First-principles data

PBEsol+D3(BJ) predicts that BiSF (P3m1) has a hole mass (harmonic mean over directions) of 0.699 m_e.

r2SCAN meta-GGA predicts that In3GaTeSeS2 (Pm) (1 + 1 superlattice) has a hole mass (harmonic mean over directions) of 0.471 m_e.